Simulation summary

We ran DFT-HSE06 on Co3Pt4Cu5 [P3m1] (remark: doubtful: the cell isn't fully relaxed) and found that its cell volume (Z = 1) is 160.5 Å³.

When hexagonal HfTe₂ (hafnium ditelluride) [P6₃/mmc] is calculated with rVV10, the cell volume is 191.0 Å³ and the number of formula units Z is 2.

We ran DFT-HSE06 on cubic AlCoIrHf [F4̄3m] and found that its cell volume (16 atoms) is 240.0 Å³.

We ran DFT-r2SCAN on hexagonal In₃P₂As [P6₃mc] and found that its cell volume (Z = 2) is 319.7 Å³.